With r²SCAN, we obtain for the Ba-Rh-Pd-Ag compound Ba6RhPd2Ag (R3) a convex hull distance ΔE_hull of 47 meV atom⁻¹, an atomization energy per atom of 3.20 eV per atom, a D(EF) of 0.45 per eV per atom, a band-structure Sommerfeld coefficient γ_band of 10.6 mJ/(mol K²) and a density of 5.23 g/cm^3.